LDA predicts that cadmium monosulfide in R3m, #160 (uniaxial ε_[1-100] = +3%, ε⊥ = 0) has a conduction-band effective mass of 0.12 m_0. When unstrained CdS (wurtzite, P63mc) is measured, the electron mass is 0.205 m_e (single crystal, exciton magneto-absorption).
r²SCAN+rVV10 gives C11H16N2O2S in P-1, #2 a conduction-band effective mass of 4.60 m_0.
PBEsol gives InAsS4 in I-4, #82 a conduction-band effective mass of 0.77 m_0.
r²SCAN+rVV10 gives C18H16 in P21/c, #14 a conduction-band effective mass of 5.60 m_0.
r²SCAN+rVV10 gives MnTiS4 in P2/m a conduction-band effective mass of 1.10 m_0.
PBEsol gives HgMg3S2Te2 in R3m, #160 (remark: doubtful: the gap is so narrow that the bands may be inverted) a conduction-band effective mass of 0.07 m_0.
r2SCAN predicts that AuCoS2 in R-3m, #166 has a conduction-band effective mass of 0.51 m_0.
r²SCAN+U gives Zn(VO)2(PO4)2 in Fdd2, #43 a conduction-band effective mass of 2.60 m_0.